Calculated properties

Q: What does r2SCAN give for Ca2RhSi3 [#69]?
A: The unscreened free-electron (Drude) plasma energy is 3.74 eV, the lowest principal unscreened plasma frequency is 1.68 eV, the lowest plasmon frequency is 14.16 eV, the localised surface plasmon Q factor (−ε1/ε2) for 633 nm light is 0.04, the solar absorptance of an opaque sample is 49 % and the visible light transmittance of a 10 nm film is 43 %.

Task: estimate the r2SCAN result for Fr2BeH4 [#62].
Answer: CBM effective mass 0.72 m0